With r²SCAN, we obtain for AuSc₂As (Cmcm, orthorhombic) a distance to the convex hull of 63 meV per atom, a cohesive energy (E_coh) of 4.75 eV atom⁻¹, a N(EF) of 0.43 per eV per atom, a bare Sommerfeld coefficient of 4.00 mJ/(mol K²), a density ρ of 7.29 g/cc and a heat of formation with spin-orbit effects included of -1.191 eV atom⁻¹. With r²SCAN, we obtain for Zr2Ni9Sb (P4/mmm) a distance to the convex hull of 52 meV per atom, a cohesive energy (E_coh) of 4.95 eV atom⁻¹, a N(EF) of 0.36 per eV per atom, a bare Sommerfeld coefficient of 10.2 mJ/(mol K²), a density ρ of 9.04 g/cc and a heat of formation with spin-orbit effects included of -0.304 eV atom⁻¹.